Computed values

## KLi2Sb (Fm-3m, #225)
WC results
electron effective mass m*: 0.47 m_0

## Mg3ZnO4 (Pm-3m)
PBE results
electron effective mass m*: 0.26 m_0

## Te2O5 (P21)
r2SCAN results
electron effective mass m*: 1.15 m_0

## rock-salt LiCl (Fm-3m, #225)
PBEsol results
electron effective mass m*: 0.46 m_0

## CuZnSeBr (Pmmn, #59)
r²SCAN+D4 results
electron effective mass m*: 0.19 m_0

## ScGaO3 (C2/m, #12), uniaxial strain ε = -1% along [100]
PBEsol results
electron effective mass m*: 0.43 m_0

## rock-salt BaS, biaxially strained by -1.5% in the (111) plane
revPBE results
electron effective mass m*: 0.45 m_0

## YAlN2 (P3m1, #156), biaxially strained by +1% in the (0001) plane
LDA results
electron effective mass m*: 0.26 m_0

## In2O3 (P-3m1)
r2SCAN results
electron effective mass m*: 0.18 m_0
expt.: In2O3 (cubic, Ia-3): electron mass 0.3 m_e

## ZrIBr (Pnma)
r2SCAN results
electron effective mass m*: 1.08 m_0

## InB2N2P (P3m1, #156)
PBEsol results
electron effective mass m*: 0.22 m_0

## Li2CN2 (I4/mmm, #139), 6 GPa
PBEsol results
electron effective mass m*: 0.69 m_0

## Mg2PI (R-3m, #166)
PBEsol results
electron effective mass m*: 0.26 m_0

## BaAlSiH (P3m1, #156)
GLLB-SC results
electron effective mass m*: 0.37 m_0

## Na3Li2ReO6 (C2/m, #12)
r2SCAN results
electron effective mass m*: 2.33 m_0

## KTaO3 (Pm-3m, #221), 10 GPa
LAK results
electron effective mass m*: 0.43 m_0
expt.: KTaO3 (perovskite, Pm-3m) at ambient pressure: electron mass 0.8 m_e (density-of-states, Seebeck coefficient)

## LiBiTe2 (R-3m, #166)
r2SCAN results
electron effective mass m*: 0.27 m_0

## zinc-blende CdTe (F-43m), -3% uniaxial strain along [111]
revTPSS results
electron effective mass m*: 0.08 m_0
expt.: unstrained CdTe (F-43m): electron mass 0.11 m_e (298 K)

## AlIn2GaO6 (R3, #146)
LDA results
electron effective mass m*: 0.24 m_0

## BN (F-43m, #216), biaxially strained by -1% in the (111) plane
LDA results
electron effective mass m*: 0.38 m_0

## NaCl
PBEsol results
electron effective mass m*: 0.39 m_0

## Pb2ZrTiO6 (R3m, #160), biaxially strained by -1% in the (0001) plane
mBJ results
electron effective mass m*: 1.64 m_0

## rock-salt SrTe (Fm-3m), +1.2% biaxial strain in the (110) plane
PBEsol results
remark: doubtful
electron effective mass m*: 0.33 m_0

## gamma-Mg2GeO4, (001) biaxial strain, ε∥ = +2.25%, ε⊥ = 0
r2SCAN results
electron effective mass m*: 0.33 m_0